DFT results

With r²SCAN, we obtain for Cr₃CAs in Cmcm a ρλ figure of merit along the worst transport axis of 68.7 ×10⁻¹⁶ Ω m² and a spin polarization of the current of 93 %.
With r²SCAN, we obtain for La₄MgIn₁₂ in Im-3m an elastic constant C11 of 79.6 GPa, an elastic constant C12 of 42.1 GPa and an elastic constant C44 of 27.8 GPa.
With r2SCAN+rVV10, we obtain for C₂₀H₁₆Br₂CuN₈O₈ in P-1 a local magnetic moment on Cu of 0.68 μB.
Calculations on Li₁₄Cu₂S₉ in P-3 with HSE yield a computed lowest direct bandgap of 0.79 eV.
Calculations on C₁₂H₁₂NaO₁₂Sm in C222₁ with r2SCAN+rVV10 (remark: 4f levels left out) yield an energy above the convex hull of 138 meV per atom and a mass density of 2.23 g/cc.
Calculations on Pd₅S₂ in C2/c with r²SCAN yield an imaginary part of the interband dielectric function at 0.5 eV of 80, an imaginary part of the interband dielectric function at 0.75 eV of 53, an imaginary part of the interband dielectric function at 1 eV of 34, an imaginary part of the interband dielectric function at 1.25 eV of 26, an imaginary part of the interband dielectric function at 1.5 eV of 20 and an imaginary part of the interband dielectric function at 2 eV of 12.
Calculations on BaHgNiF6 in P-31c with HSE yield a computed energy band gap of 4.2 eV.
With r²SCAN, we obtain for CrAsP in C2/m a ΔHf of -0.2 eV per atom.
Calculations on CsGaBr3 in P21/c with r2SCAN+rVV10 yield a V/N of 37 Å³/atom.
Calculations on a-Ga₀.₆₃Zn₀.₃₇O₁.₃₁₅ with r2SCAN+rVV10 (remark: a learned potential made the glass) yield a ρ of 5.272 g/cc, a Young's modulus of 101.661 GPa, a mean number of nearest neighbours around a cation of 4.335, a bond length (mean) of 1.913 Å and a formation energy of -1.863 eV per atom.
Calculations on Pm-3m NiAl(111) deposited on Cmc2₁ Si₂N₂O(110), coincidence cell 2 with r2SCAN+rVV10 with HSE06 band edges (remark: this method failed a lab check: a barrier's change between two metals on one substrate) yield a Schottky barrier height for electrons of 3.51 eV and a Schottky barrier height for holes of 3.14 eV.
Calculations on Sc3MgPt2 in Pmc21 with r²SCAN yield a DOS at EF with SOC of 0.88 per eV per atom and a SOC-corrected cohesive energy of 4.98 eV per atom.
With HSE03, we obtain for YPd2Mg3 in P6/mmm a DOS within ~0.2 eV of EF of 0.548 states/eV per atom.
With r²SCAN, we obtain for La₃Ni₂B₂N₃ in I4/mmm a vibrational Helmholtz free energy at 50 K of 55 meV per atom, a vibrational Helmholtz free energy at 100 K of 53 meV per atom, a vibrational Helmholtz free energy at 200 K of 41 meV per atom, a vibrational Helmholtz free energy at 298 K of 21 meV per atom, a vibrational Helmholtz free energy at 600 K of -81 meV per atom and a vibrational Helmholtz free energy at 1000 K of -272 meV per atom.
With DFT-LDA, we obtain for CaPdAu4 in F-43m a DOS within ~0.2 eV of EF of 0.213 states/eV per atom.
Calculations on ZrCo₄Au in F-43m with r²SCAN yield a zirconium 4d density of states at the Fermi energy per eV per zirconium atom of 0.69, a cobalt 3d density of states at the Fermi energy per eV per cobalt atom of 1.13 and a gold 5d density of states at the Fermi energy per eV per gold atom of 0.12.